DFT results

optB86b-vdW run on InSbO4 (space group P21212) finished: net magnetic moment = 0.00 μB/formula unit
r²SCAN+U run on MgSc2V2O8 (space group C2, #5) finished: magnetic moment = 2.00 μB per formula unit
DFT (r2SCAN) run on BaCdAu2(CN)6 (space group C2/m) finished: magnetic moment per formula unit = 0.00 μB
DFT (LDA) run on CoIr2 (space group P-3m1) (remark: other calculations of this phase find no net moment) finished: net moment = 1.31 μB/formula unit
r²SCAN+rVV10 run on Zn2VO4F (space group Pmn21) finished: total spin moment per formula unit = 0.00 μB
DFT (r2SCAN) run on Fe3GaSn2 (space group P6/mmm, #191) finished: net moment per formula unit = 0.00 μB
r²SCAN+rVV10 run on Sc6SbSe4 (space group Cmcm, #63) finished: total magnetic moment per formula unit = 0.46 μB
DFT (LDA) run on Fe7Pt8Ni (space group Cmmm, #65) (remark: another spin order may be lower) finished: net moment = 22.54 μB/formula unit